First-principles data

| Compound | Space group | Theory | Unit cell volume [Å³] | Number of formula units Z |
|---|---|---|---|---|
| monoclinic InSe | C2/m | rev-vdW-DF2 | 218.1 | 4 |